Calculated properties

Mn3Cd2O8 [C2/m]
functional: r²SCAN
magnetic moment per formula unit: 9.00 μB

Co4Ir [C2/m]
functional: r²SCAN
remark: another spin order may be lower
magnetic moment per formula unit: 8.13 μB

InHo3O6 [R3]
functional: optB86b-vdW
remark: 4f moments left out
magnetic moment per formula unit: 0.00 μB

KH [Cmcm]
functional: r²SCAN
magnetic moment per formula unit: 0.00 μB

Ca2Sb2O7 [Imma]
functional: HSE06
magnetic moment per formula unit: 0.00 μB

SnZn2CdTe4 [R3m]
functional: r²SCAN+rVV10
magnetic moment per formula unit: 0.00 μB

Ta4Mn3O12F2 [R-3m]
functional: PBE+U
remark: another spin order may be lower
magnetic moment per formula unit: 14.99 μB

Cs2Ni5Al2O14As2 [P-1]
functional: r²SCAN+U+rVV10
remark: the magnetic order is undecided
magnetic moment per formula unit: 2.0 μB

CsK2P [P-3m1]
functional: r²SCAN+rVV10
magnetic moment per formula unit: 0.00 μB

La2FePt3As4 [P-4m2]
functional: r²SCAN
magnetic moment per formula unit: 0.00 μB

HgNH2Br [Pmma]
functional: r²SCAN+D4
magnetic moment per formula unit: 0.00 μB

β-manganese pyrovanadate [C2/m]
functional: r²SCAN+U
magnetic moment per formula unit: 10.00 μB

PtGe2O6 [P-31m]
functional: r²SCAN
magnetic moment per formula unit: 0.00 μB

Fe7BF24 [P1]
functional: r²SCAN+U
magnetic moment per formula unit: 5.00 μB

Fe2CoSe4 [I-4]
functional: r²SCAN+rVV10
magnetic moment per formula unit: 3.00 μB

HgAg2GeS4 [I-4]
functional: r²SCAN
magnetic moment per formula unit: 0.00 μB

PdO2 [R-3m]
functional: PBE
magnetic moment per formula unit: 0.00 μB

FeCo [Pm-3m]
functional: PBEsol
magnetic moment per formula unit: 4.42 μB

Hg3Mg8PbS12 [P1]
functional: r²SCANh
magnetic moment per formula unit: 0.00 μB

CaBe8Cd7Sn16P32 [P-4]
functional: r²SCANh
magnetic moment per formula unit: 0.00 μB

Ni4Nb5Si4 [I4/m]
functional: PBE
magnetic moment per formula unit: 0.00 μB

Cu3Pt2Ni2 [C2/m]
functional: r²SCAN
magnetic moment per formula unit: 0.00 μB

Pa3AgN4SeS [R3m]
functional: HSE06
magnetic moment per formula unit: 0.00 μB

TiRh8Ga7F48 [R-3]
functional: r²SCAN0
remark: the magnetic order is undecided
magnetic moment per formula unit: 1.00 μB